Simulation summary

| Compound | Symmetry | Method | Remark | Result |
|---|---|---|---|---|
| Ba6Se3TeS2 | C2/m | HSE06 hybrid DFT | - | volume of the conventional unit cell 875.7 Å³; number of atoms in the cell 24 |
| MgZn4Se5 | I-4, No. 82 | GGA-PBEsol | - | volume of the unit cell 461.6 Å³; number of formula units Z 2 |
| In5GaP6 | P3m1, No. 156 | PET-OMat-S (machine-learned potential) | - | unit-cell volume (12 atoms) 306.3 Å³ |
| MgSn4Se5 | R-3m | GGA-PBEsol | - | volume of the conventional unit cell (hexagonal axes) 759.2 Å³; number of formula units Z 3 |
| Ag4Hg2Sn2SOTe6 | Cm, No. 8 | GGA-PBEsol | - | unit cell volume (Z = 2) 942.6 Å³ |
| Li3Sb | Fm-3m, No. 225 | GGA-PBE | - | unit cell volume (Z = 4) 280.8 Å³ |
| NaGd(SeO4)2 | P-1, No. 2 | r2SCAN meta-GGA | - | volume of the unit cell (24 atoms) 325.4 Å³ |
| half-Heusler HfPdSn | F-43m | PET-MAD (a learned potential that was trained on r2SCAN), at its own relaxed structure and not DFT's | - | conventional cell volume (Z = 4) 252.1 Å³ |
| Co2Ni | I41/amd, No. 141 | r2SCAN meta-GGA | - | cell volume V (24 atoms) 255.8 Å³ |
| SrAg8Ga4 | I4/mmm, No. 139 | r2SCAN+rVV10 | - | unit cell volume (Z = 2) 466.2 Å³; volume per atom 17.93 Å³ |
| MnCuZn4 | P4/mmm, No. 123 | r2SCAN meta-GGA | - | volume of the unit cell 81.42 Å³; number of atoms in the cell 6 |
| Cu2ZnSiTe2S2 | C2, No. 5 | r2SCAN meta-GGA | - | conventional cell volume 350.1 Å³; number of formula units Z 2 |
| Li3Cr4F12 | R-3, No. 148 | r2SCAN+U | - | conventional cell volume (hexagonal axes, Z = 3) 670.9 Å³ |
| Ag3As2Se4 | C2/c, No. 15 | r2SCAN meta-GGA | - | volume of the unit cell (36 atoms) 833.8 Å³ |
| MgZr2TiBi2 | Immm | MACE-MPA-0 (machine-learned potential) | doubtful: it relaxed to a cell whose proportions differ from the given one's by over 8% | cell volume V 272.6 Å³; number of atoms in the cell 12; volume per atom 22.72 Å³ |
| SrPdPt2O6 | Cmmm, No. 65 | optB88-vdW | - | conventional cell volume 253.0 Å³; number of formula units Z 2 |
| GaN | P42/mnm | GFN1-xTB (tight binding) | - | unit cell volume 108.9 Å³; number of atoms in the cell 8 |
| Cd3S2Se | R3m, No. 160 | MACE-MPA-0 (machine-learned potential) | - | cell volume V (hexagonal axes) 496.4 Å³; number of formula units Z 3 |
| Cd3Be2O5 | Pca21, No. 29 | r2SCAN meta-GGA | - | unit-cell volume 849.6 Å³; number of formula units Z 8 |
| Bi4Te | P-3m1, No. 164 | GGA-PBEsol | - | unit cell volume 501.8 Å³; number of atoms in the cell 15 |
| Li2TiN2 | P-3m1, No. 164 | GGA-PBEsol | - | unit cell volume (5 atoms) 43.38 Å³ |
| NaBrF2 | P63/mmc | PET-MAD-S 1.6+D3(BJ) (machine-learned potential) | - | unit-cell volume 142.1 Å³; number of atoms in the cell 8 |
| Zr2S | P63/mmc, No. 194 | r2SCAN+SOC | - | unit cell volume (6 atoms) 122.6 Å³ |
| elpasolite Cs2NaYBr6 | - | MACE-MPA-0 (machine-learned potential) | - | unit cell volume (40 atoms) 1528 Å³; volume per atom 38.20 Å³ |
| InB4N3P2 | R3m | PET-MAD-S 1.6 (machine-learned potential) | - | unit-cell volume (hexagonal axes) 301.5 Å³; number of atoms in the cell 30 |
| EuB6 | Pm-3m | revPBE+D3 | - | volume of the conventional unit cell 69.72 Å³; number of atoms in the cell 7 |
| KAuC2 | P4/mmm | HSE06 hybrid DFT | - | volume of the conventional unit cell 97.28 Å³; number of formula units Z 1 |
| NiAgIn3 | P3m1, No. 156 | PET-MAD-S 1.6 (machine-learned potential) | - | cell volume V (5 atoms) 99.11 Å³; volume per atom 19.82 Å³ |
| Rb2AlNp3O12 | C2/m, No. 12 | r2SCAN+U | - | conventional cell volume 597.6 Å³; number of formula units Z 2 |
| Bi4In2S9 | P-3c1 | r2SCAN+rVV10 | - | volume of the conventional unit cell 764.4 Å³; number of formula units Z 2 |
| ordered Hf0.5Zr0.5O2 | P21/c, No. 14 | DFT-LDA | - | unit cell volume (12 atoms) 147.5 Å³ |
| Cs2AuBr | P4/mmm, No. 123 | GGA-PBEsol | - | unit cell volume (4 atoms) 150.1 Å³; volume per atom 37.52 Å³ |